Simulation summary

Crystal & Symmetry & Theory & Result \\
\hline
tetragonal MgPt$_5$Si & P4/mmm & DFT (r2SCAN) & unit cell volume 107.6 Å³; number of atoms in the cell 7 \\
hexagonal MoN$_2$Nb & P$\bar{6}$m2 & MACE-MPA-0 (machine-learned potential) & unit cell volume 41.79 Å³; number of atoms in the cell 4; volume per atom 10.45 Å³ \\
CdZn4S4Te & R3m & MACE-MPA-0 (machine-learned potential) & volume of the conventional unit cell (hexagonal axes) 694.6 Å³; number of formula units Z 3 \\
monoclinic CeK$_3$S$_8$Sb$_2$ & P2$_1$/c & DFT-PBEsol & unit cell volume (Z = 4) 1657 Å³ \\